We ran r²SCAN on Sn₂Zr₂Hf in P4/mbm, no. 127 and found that its L* is 74, its CIELAB a* is 3, its b* is 2 and its CIELAB chroma is 3.
We ran r²SCAN on AlNb₃Si₂Sb₃ in Pmmn, no. 59 and found that its theoretical density is 7.19 g cm⁻³, its energy relative to competing phases is 43 meV per atom, its cohesive energy (E_coh) is 4.85 eV atom⁻¹ and its D(E_F) is 0.27 per eV per atom.
We ran r²SCAN on Ti₄GeSi₃ in P2₁/m, no. 11 and found that its modulus of rigidity (G) is 99 GPa and its Young's modulus of elasticity is 243 GPa.
We ran mBJ on Na₃TeO₃F₃ in R3, no. 146 and found that its calculated band-gap energy is 5.27 eV.
We ran r²SCAN on CmSbO4 in P21/c and found that its splitting between the top valence band and the next same-spin band is 0.01 eV.
We ran r2SCAN+U+rVV10 shifted to the HSE06 gap on CrCaKBr₆ in P3̄1c, no. 163 and found that its ordinary-ray index of refraction at a wavelength of 589 nm is 1.90 and its refractive index at 589 nm for light polarized along c is 1.88.
When Al₂YGe in P4/mmm, no. 123 is calculated with r²SCAN, the plasma energy is 6.59 eV, the root mean square (RMS) electron velocity on the Fermi surface is 9.67 ×10⁵ m/s, the ρ_0λ product is 12.0 ×10⁻¹⁶ Ω m², the smallest principal plasma frequency is 6.41 eV, the maximum plasma energy ħω_p is 6.95 eV and the resistivity–mean free path product along the best axis is 10.6 ×10⁻¹⁶ Ω m².
When Y12Zn6Sn in Im-3 is calculated with r²SCAN, the Fermi-level DOS including spin-orbit effects is 0.58 per eV per atom.
We ran r²SCAN on Sc4Pt2Sn in P63/mmc and found that its imaginary dielectric function ε_2 (interband only) at 3 eV is 9.5 and its imaginary dielectric function ε_2 (interband only) at 5 eV is 12.
We ran HSEsol on Zn₆AuPdIr₄ in I4/mmm, no. 139 (uniaxial strain ∥ [001]: +1%) and found that its average volume per atom is 13.6 Å3/atom.
We ran PBEsol+DMFT at 600 K with a fixed double counting, paramagnetic on MnSi2 in C2/m and found that its DMFT spectral gap in the paramagnetic state is 0.0 eV, its largest instantaneous local magnetic moment along one axis from DMFT is 1.76 μ_B and its max. long-lived local moment m_z (DMFT, PM phase) is 0.00 μ_B.
When ZrMgY₂O₆ in P2₁/c, no. 14 is calculated with r²SCAN, the bulk modulus B_0 is 157 GPa.
We ran r²SCAN on Pd₁₇Se₁₅ in Pm3̄m, no. 221 and found that its spectral reflectance R(λ) at 450 nm is 42 %, its spectral reflectance R(λ) at 550 nm is 46 %, its spectral reflectance R(λ) at 633 nm is 46 % and its spectral reflectance R(λ) at 650 nm is 46 %.
When Pt₂Ni₄Co₃ in C2/m, no. 12 is calculated with r2SCAN + SOC, the magnetocrystalline anisotropy K is 1.20 MJ/m³, the magnetic anisotropy ΔE is 0.11 meV per magnetic atom, the magnetic anisotropy field H_K is 2.9 T, the magnetic hardness parameter κ is 1.17, the theoretical (BH)_max is 219 kJ/m³ and the spin contribution to the magnetization is 1.05 T.
When the (110) surface of SiO2 in C2/m is calculated with r2SCAN+rVV10 (remark: may be polar), the surface energy σ is 1.42 J/m². Measurements on SiO2 (phase not stated) find a mean surface energy of 0.3 J/m².
We ran r2SCAN+rVV10 on In₃SbTe₂ in I4/mmm, no. 139 and found that its EFG tensor eigenvalue V_zz for Sb is 6.33 ×10²¹ V/m², its asymmetry parameter η of the Sb EFG tensor is 0.00, its size of the Sb NMR quadrupolar coupling C_Q is 83.1 MHz, its highest NQR transition frequency for Sb is 24.9 MHz, its EFG tensor eigenvalue V_zz for Te is -3.39 ×10²¹ V/m² and its asymmetry parameter η of the Te EFG tensor is 0.00.
When Y₈Ge₃PTe₄ in R3̄m, no. 166 is calculated with r2SCAN+rVV10, the plasma energy is 2.72 eV, the root mean square (RMS) electron velocity on the Fermi surface is 6.71 ×10⁵ m/s, the ρ_0λ product is 45.0 ×10⁻¹⁶ Ω m², the smallest principal plasma frequency is 2.51 eV, the maximum plasma energy ħω_p is 2.82 eV and the resistivity–mean free path product along the best axis is 42.4 ×10⁻¹⁶ Ω m².
When CsZnP in P63/mmc is calculated with DD-r2SCANH with spin-orbit coupling, the DD-r2SCANH minimum direct gap minus fundamental gap is 0.50 eV.
When Sr2ZrPt7Ge3 in I-4m2 is calculated with r²SCAN, the spectral reflectance R(λ) at 450 nm is 49 %, the spectral reflectance R(λ) at 550 nm is 55 %, the spectral reflectance R(λ) at 633 nm is 57 % and the spectral reflectance R(λ) at 650 nm is 57 %.
We ran r2SCAN+U shifted to the HSE06 gap on Co₃Ca₂O₈ in P1̄, no. 2 and found that its calculated onset energy in excess of the band gap E_g is 0.13 eV, its direct absorption onset at α = 10 μm⁻¹ is 2.91 eV, its direct contribution to the absorption coefficient at 589 nm is 0.00 per μm and its ideal solar cell efficiency for a 0.5 μm thick absorber with direct absorption only is 7.5 %.
When a missing In atom (v_{In}) in InGeO₃ in P3̄1m, no. 162 is calculated with r2SCAN with HSE06 band edges (remark: further charges may be stable), the ZPL energy for electron capture by the 0 charge state is 1.59 eV, the d_FC (electron capture, initial charge state 0) is 1.03 eV, the mean phonon energy ħω for electron capture at q = 0 is 50 meV, the lower bound on the HR factor for electron capture at charge 0 is 20.5 and the classical barrier height E_b for radiationless electron capture at defect charge 0 is 0.08 eV.
When CoMn₂Si in I4/mmm, no. 139 is calculated with SevenNet-l3i5 (machine-learned potential), the bulk modulus B_0 is 169 GPa.
We ran HSE06 on Ag₅YBa₂S₆ in C2/m, no. 12 and found that its high-frequency dielectric constant is 6.02, its RI is 2.45, its birefringence magnitude is 0.087, its electronic zero-frequency reflectivity R(0) is 0.177 and its electronic dipole polarizability is 48.7 Å³ per formula unit.
When n-type conduction in Bi₂Mg₂Ba in P3̄m1, no. 164 is calculated with HSE06 + SOC, the highest power factor normalised by the relaxation time at 600 K is 44 ×10¹⁰ W/(m K² s) and the highest power factor normalised by the relaxation time at 900 K is 74 ×10¹⁰ W/(m K² s).